First-principles data

[r2SCAN with HSE06 band edges] Mg3SeS2 [Immm], Cl on the S site, in the growth that favours it most (remark: further charges may be stable): defect formation energy at mid-gap = -0.47 eV
[r2SCAN shifted to the HSE06 gap] CsLiNbF6 [P312]: theoretical absorption edge offset above Eg = 5.49 eV, direct absorption onset at α = 10 μm⁻¹ = 8.35 eV, direct absorption coefficient at 589 nm = 0.00 per μm, maximum theoretical PV efficiency for a 0.5-micrometer-thick absorber (direct absorption only) = 0.7 %
[r²SCAN] Ba3Zn7O10 [Pnnm]: compression modulus = 68 GPa
[r²SCAN] Ta2Cr3B4 [P2_1/c]: G-modulus = 225 GPa, Young's modulus (Y) = 544 GPa, Poisson ratio (ν) = 0.21, crystallographic density Dx = 10.5 g/cc, hydrostatic bulk modulus = 308 GPa, universal anisotropy index (5G_V/GR + KV/KR − 6) = 0.05
[r²SCAN] La3BeVS7 [P6_3]: magnetic moment at the V site = 1.71 μB
[PBEsol+D3(BJ)+SOC] Ba4AsS3 [Pm-3m]: density of states within about 0.2 eV of the Fermi energy = 0.516 states/eV per atom
[HSE] K3TlFe2Cl9 [Cm]: max abs(m) in Fe atomic spheres = 4.07 μB, max abs(m) in Cl atomic spheres = 0.11 μB
[r2SCAN+rVV10] Y2Bi4S9 [P-3c1]: average Y vibrational frequency ωav = 138 cm⁻¹, average Bi vibrational frequency ωav = 76 cm⁻¹, average S vibrational frequency ωav = 202 cm⁻¹
[r2SCAN+rVV10] C6O2N4F6(001) slab [P2_1/c]: surface energy per unit area = 0.16 J m⁻²
[rVV10] Mg2TeS [Cm]: maximum zone-centre phonon frequency ω_max of the modelled cell = 324.7 cm⁻¹, ΔH_mix relative to MgTe (R-3m) and MgS (R-3m) = 55.42 meV atom⁻¹
[r2SCAN+U] Fe2PdO5 [C2/c]: specific isochoric heat capacity cv at T = 298 K = 0.499 J/g·K
[r2SCAN+rVV10] CuPuGeTe3 [P2_1/m]: Cu-site Vzz = 1.59 ×10²¹ V/m², asymmetry parameter η of the Cu EFG tensor = 0.47, Cu quadrupolar coupling constant CQ (absolute value) = 8.48 MHz, highest zero-field quadrupole resonance frequency of the Cu nuclei = 4.40 MHz, Ge-site Vzz = -4.54 ×10²¹ V/m², asymmetry parameter η of the Ge EFG tensor = 0.55
[r²SCAN] CaMg2AsP [P3m1]: high-frequency edge of the phonon DOS = 363 cm⁻¹, highest LO phonon frequency at Γ = 363 cm⁻¹, DOS-weighted average phonon frequency ωav = 211 cm⁻¹, Debye temperature ΘD based on the mean phonon frequency ⟨ω⟩ = 405 K, maximum phonon gap = 0 cm⁻¹, energy of zero-point lattice vibrations = 39.3 meV atom⁻¹
[r²SCAN] Ni4PtZn5 [P4/mmm]: E_form = -0.32 eV atom⁻¹
[r2SCAN+rVV10] Ba2PdSn [R3m]: σ_abs/V for a small spherical nanoparticle in water at λ = 400–700 nm = 36 μm²/μm³, σ_abs/V for a small spherical nanoparticle in water at λ = 700–1350 nm = 8.5 μm²/μm³
[r2SCAN with HSE06 band edges] delafossite AgAlO2 [R-3m], N on O's site: ZPL energy for electron capture by the 0 charge state = 1.62 eV, Franck–Condon shift for electron capture at charge 0 = 0.18 eV, free-to-bound emission peak (radiative electron capture, initial q = 0) = 1.44 eV, 300 K emission peak width (FWHM) for capture of a CBM electron by the 0 charge state = 0.23 eV
[r2SCAN+rVV10] Rh (111) on IrO2 (100) (rutile type): work of separation = 2.97 J m⁻², adhesion work (no more than twice the surface energy of the metal) = 2.97 J m⁻², Young contact angle θY = 84 °, equilibrium interface separation deq = 1.82 Å
[Boltzmann equation in PBEsol] Al4SnSb2Te [I-42m], temperature: 300: isotropic average of κph at T = 300 K from the Peierls-Boltzmann equation at the PBEsol level = 19.84 W/(m·K), phonon thermal conductivity κph in the direction where it is lowest, from the Boltzmann equation with the PBEsol functional at 300 K = 18.26 W/(m·K), ratio of κph in the most conductive direction to that in the least conductive (300 K, Boltzmann equation, PBEsol) = 1.13, mean relative phonon linewidth at 300 K (BTE, PBEsol) = 0.65 %, relative contribution of phonon coherences to the lattice thermal conductivity at 300 K (BTE, PBEsol) = 0.80 %
[HSE] sinoite (Si2N2O), +2.4% shear strain between [100] and [010]: theoretical direct gap Eg,dir = 6.606 eV, hole effective mass (harmonic mean over directions) = 2.111 m_0, ΔE vs. the undeformed cell = 1.724 meV atom⁻¹, shear stress = 1.926 GPa
[r2SCAN+rVV10] Zr2Nb2Pt [I4/mmm]: G-modulus = 53 GPa, Young's modulus (Y) = 143 GPa
[r2SCAN+U+rVV10] ZnMn3O10 [P-1]: distance to the convex hull = 76 meV atom⁻¹, crystallographic density Dx = 3.66 g/cc
[GGA-PBEsol] Ba4Sn3O10 [I4/mmm]: C33 = 236.5 GPa, C44 = 61.93 GPa, Poisson's ratio νH in the Hill approximation = 0.264, isotropic aggregate VP = 5.711 km/s, polycrystalline transverse sound velocity = 3.236 km/s, Debye characteristic temperature from elastic data = 435.4 K
[HSE] La3CuSiS7 [P6_3], S monovacancy, site 6c at 0.12 0.59 0.28 (remark: further charges may be stable): ε(2+/0) − Ev = 1.40 eV, Ec − ε(2+/0) = 1.27 eV
[r2SCAN+rVV10] YbBi2 [Cmcm]: G-modulus = 21.1 GPa, Young's modulus (Y) = 55.4 GPa, Poisson ratio (ν) = 0.31, crystallographic density Dx = 11.2 g/cc, hydrostatic bulk modulus = 48.5 GPa, universal anisotropy index (5G_V/GR + KV/KR − 6) = 0.71